DFT results

crystal & space group & functional & result \\
\hline
tetragonal In3B2P5 & #123 & r²SCAN & cell volume V 173.4 Å³; number of atoms in the cell 10 \\
orthorhombic NaCdVO4 & #63 & PBE+U & unit cell volume 395.1 Å³; number of atoms in the cell 28 \\
tetragonal LiSc2Ni & #123 & r²SCAN & cell volume V 75.63 Å³; number of atoms in the cell 4 \\
orthorhombic Sc4BiS3 & #47 & r²SCAN & unit cell volume 161.6 Å³; number of atoms in the cell 8 \\
monoclinic C2HO2Cl3 & #14 & r²SCAN+rVV10 & cell volume V (Z = 4) 547.2 Å³; volume per atom 17.10 Å³ \\
CsK2B4PO10 & P-1 & r²SCAN & unit-cell volume 496.1 Å³; number of atoms in the cell 36 \\
hexagonal SnGe & #187 & HSE12 & unit-cell volume 114.1 Å³; number of formula units Z 2; volume per atom 28.52 Å³ \\
tetragonal WSi2 & #139 & GGA-PBE & conventional cell volume 82.01 Å³; number of atoms in the cell 6 \\
trigonal Al2PAs & #156 & PET-OMAD-S (machine-learned potential) & unit cell volume (12 atoms) 259.7 Å³; volume per atom 21.64 Å³ \\
CaBPO5 & P3121 & r²SCAN & volume of the unit cell 255.4 Å³; number of formula units Z 3 \\
monoclinic NaSr2RhO6 & #4 & r²SCAN & cell volume V 272.2 Å³; number of atoms in the cell 20; volume per atom 13.61 Å³ \\
tetragonal AgInGeSe4 & #82 & r²SCAN+rVV10 & conventional cell volume 382.2 Å³; number of formula units Z 2 \\
rhombohedral Ga5AlP6 & #146 & GGA-PBE & conventional cell volume (hexagonal axes, Z = 3) 751.4 Å³ \\
Gd2O2ICl & P4mm & r²SCAN+rVV10 & volume of the unit cell 124.5 Å³; number of formula units Z 1 \\
CrVO4-type InVO4 & - & r²SCAN & conventional cell volume (24 atoms) 326.6 Å³ \\
monoclinic Rb2Pb3Te5 & #12 & vdW-DF-cx & volume of the unit cell 798.5 Å³; number of atoms in the cell 20; volume per atom 39.93 Å³ \\